AlCr3VS8 (11-20) surface (R3m), terminated by a half-occupied layer of Cr2S4, with AlCrVS4 beneath by r2SCAN meta-GGA -> Δz of surface Cr (positive away from the slab center) -0.51 Å, Δz of surface S (positive away from the slab center) 0.00 Å
AlGeTe (R-3m) by r2SCAN+rVV10 -> per-axis rms displacement of Al atoms from equilibrium at 0 K 0.055 Å, per-axis rms displacement of Ge atoms from equilibrium at 0 K 0.044 Å, per-axis rms displacement of Te atoms from equilibrium at 0 K 0.042 Å
SrV3O7 (Pmmn), neutral vanadium vacancy (Vac(V)), Wyckoff position 2b (0.25, 0.75, 0.41), in the V-rich limit by r2SCAN+U -> ΔM_net 1 μB
CaAl0.4Ga3.6O7 (C2/c), statistically disordered mixed crystal by HSE06 hybrid DFT -> theoretical SOC-corrected band gap 4.59 eV, theoretical bowing constant of the band gap 0.20 eV
WMo2Se2S4 (P-6m2) by r2SCAN+rVV10 -> theoretical Eg 0.76 eV
Cd4MnTeSe4 (I-4) by r2SCAN+rVV10 (remark: the magnetic order is undecided) -> maximum local moment m_max 4.31 μB, Js 0.20 T, energy change from FM to the most stable non-FM ordering -4 meV per magnetic atom
MgMnTa2Se6 (P3) by r2SCAN+rVV10 -> formation energy per atom -0.99 eV per atom
LiCuNb2O6 (R3) by r2SCAN meta-GGA -> energy separation between the two highest valence bands 0.12 eV
Ga3AlP3Sb (R3m) by r2SCAN+D3(BJ) (remark: doubtful: it includes the strain energy of another functional's geometry) -> formation energy per atom -0.41 eV per atom
(NH3OH)2SiF6·2H2O (C2/c) by HSE06 hybrid DFT -> theoretical direct band gap 8.56 eV, theoretical SOC-corrected band gap 8.56 eV
SrMgIn2 (Cmcm) by r2SCAN meta-GGA -> abs(CQ) for Mg 0.655 MHz, highest Mg NQR frequency 0.184 MHz, indium electric field gradient (Vzz) 4.99 ×10²¹ V/m², In quadrupolar asymmetry parameter ηQ 0.89, abs(CQ) for In 93.2 MHz, highest In NQR frequency 14.5 MHz
Pd6Au2Si (Amm2) by r2SCAN meta-GGA -> Drude plasma frequency 5.00 eV, vF,rms 6.39 ×10⁵ m/s, ρλ 12.9 ×10⁻¹⁶ Ω m², plasma frequency along the direction where it is lowest 4.03 eV, maximum plasma energy ħω_p 6.34 eV, electrical resistivity times electron mean free path (ρ·λ) for transport along the best axis 7.71 ×10⁻¹⁶ Ω m²